With r²SCAN+rVV10 with HSE06 band edges, we obtain for the F_S defect in ordered CdSe0.75S0.25 in Pmn2_1, No. 31 (defect formation energy minimized over growth conditions) (remark: further charges may be stable) a formation energy for EF in the middle of the band gap of 0.55 eV.